First-principles data

Br2I4LiU (C2/m) / r2SCAN+rVV10 / m_e* (2° from [001]): 2.4 m0 / electron effective mass at 2° from the normal to the bc plane: 16 m0
F3OTa (Cmcm) / r2SCAN+rVV10 / conduction-band effective mass along c: 0.35 m0 / electron m* (∥ b): 0.58 m0
LaLiN4Zr2 (Cmcm) / r²SCAN / effective mass of electrons along the crystallographic a axis: 0.26 m0 / electron m* (∥ b): 0.57 m0 / conduction-band effective mass along c: 0.66 m0
NaLaSe4 (P4/nbm) / r2SCAN+rVV10 / electron effective mass in the ab plane: 0.37 m0 / conduction-band effective mass along c: 14 m0
MgB2O4 (C2/c) / r²SCAN / conduction-band effective mass at 9° from the a axis: 0.46 m0 / electron m* (∥ b): 0.53 m0 / electron effective mass at 9° from the normal to the ab plane: 0.87 m0
GeS3Y (P21/c) / r²SCAN / electron effective mass at 5° from [10−1]: 0.90 m0 / electron m* (∥ b): 3.0 m0 / electron effective mass at 26° from the normal to the bc plane: 5.0 m0
CrO4Tb (I41/a) / r2SCAN+U / electron effective mass in the ab plane: 1.6 m0 / conduction-band effective mass along c: 5.3 m0
As2BaSi (C2/c) / r2SCAN+rVV10 / electron effective mass at 3° from the normal to the ab plane: 0.84 m0 / effective mass of electrons in the plane perpendicular to that direction: 0.31 m0